A neutral Te vacancy defect in Rb₂TeBr₄I₂ in I4/m, tetragonal (supercell size: 36 atoms) was studied in GGA-PBEsol, where its theoretical widest gap near the Fermi level equals 1.039 eV and its theoretical gap between filled and empty levels equals 1.039 eV.
spessartine (Mn₃Al₂Si₃O₁₂) was studied in RPBE, where its spin moment of Mn equals 4.29 μB.
Within r²SCAN, ilmenite-type lithium tantalate is found to have an electron Frohlich coupling of 6.05, a hole Frohlich coupling of 4.21, a hole polaron binding of 348 meV and a mean longitudinal polar phonon of 78 meV.
FeRhIrPt in Pmmm was studied in HSE, where its theoretical band gap equals 0.00 eV.
Sc₃BO₆ in Pnma, orthorhombic was studied in r²SCAN, where its electronic permittivity by r2SCAN equals 3.94.
Within r²SCAN, Ca2Ir2Ge2C in C2/m is found to have a unscreened plasma energy of free electrons of 3.46 eV, a least unscreened plasma energy over polarisations of 2.04 eV, a lowest plasmon of 13.92 eV, a sunlight absorbed by an opaque piece of 52 %, a daylight through a 10 nm film of 36 % and a width of hyperbolic range of 0.00 eV.
CaCo₃Pd₄O₁₂ in Im3̄, cubic was studied in HSE, where its theoretical band gap equals 0.00 eV.
Within r²SCAN, YMnNiSi₂ in I4̄m2, tetragonal is found to have an absorption of a small sphere in water (400 to 700 nm) of 15 μm²/μm³ and an absorption of a small sphere in water (700 to 1350 nm) of 7.0 μm²/μm³.